Simulation summary

crystal	space group	theory	result
BaSrH3NO6	P-6, no. 174	PBE+D3(BJ)	unit cell volume 147.7 Å³; number of atoms in the cell 12; volume per atom 12.31 Å³
AlBNP	R3m, no. 160	PBEsol	conventional cell volume (hexagonal axes, Z = 6) 268.2 Å³
Sn5Ge4	R-3m, no. 166	r2SCAN	conventional cell volume (hexagonal axes, Z = 6) 1594 Å³
RuRhAs2	Pmn21	r2SCAN	cell volume V (8 atoms) 123.3 Å³
MgGaS2Cl	P-3m1	r²SCAN+rVV10	volume of the unit cell (10 atoms) 211.3 Å³
Ga2Al2N3P	Pm, no. 6	PBEsol	volume of the conventional unit cell 102.6 Å³; number of formula units Z 1
SrPbGeSe4	Ama2, no. 40	LDA	volume of the unit cell (Z = 4) 744.5 Å³
Ta2Ru2CN3	C2/m, no. 12	PBEsol	volume of the unit cell 165.5 Å³; number of atoms in the cell 16; volume per atom 10.34 Å³
ScCu2	I4/mmm	HSE06+D3	cell volume 85.38 Å³; number of formula units Z 2
Cs2Au2Br5F	Fmm2	PET-MAD-S 1.6 (machine-learned potential)	volume of the conventional unit cell (40 atoms) 1314 Å³; volume per atom 32.84 Å³
hcp iridium	P6_3/mmc, no. 194	GFN1-xTB (tight binding)	volume of the conventional unit cell (2 atoms) 30.87 Å³
Ba2TiMoO6	Fm-3m	r2SCAN	volume of the conventional unit cell (Z = 4) 521.2 Å³; volume per atom 13.03 Å³